Task: estimate the DFT-r2SCAN result for La3MnGa3Ge2 [No. 189].
Answer: E above hull 118 meV per atom, crystal binding energy relative to isolated atoms 4.17 eV per atom, DOS at E_F 0.35 per eV per atom, unenhanced Sommerfeld coefficient γ 7.38 mJ/(mol K²) and density 6.71 g/cm³

Q: What does PBEsol+DMFT give for HfV2N3 [No. 187]?
A: The coefficient of the T-linear term in the electronic heat capacity is 5.394 mJ/(mol K²).

Task: estimate the r2SCAN, quasi-harmonic to first order, at constant pressure, with the electrons' part, if any result for MgIr2O4 [No. 227].
Answer: r2SCAN isobaric heat capacity at 300 K 131.6 J/(mol K)

Task: estimate the DFT-r2SCAN result for ZrTi2Pd4P4 [No. 6].
Answer: E above hull 31 meV per atom, crystal binding energy relative to isolated atoms 5.05 eV per atom, DOS at E_F 0.16 per eV per atom, unenhanced Sommerfeld coefficient γ 4.1 mJ/(mol K²) and density 7.03 g/cm³